First-principles data

r2SCAN gives PtGeSe (021) in Pca21 (outermost layer Se, subsurface Pt, Se, a half layer of Ge, Pt and Se) a work function φ of 4.82 eV.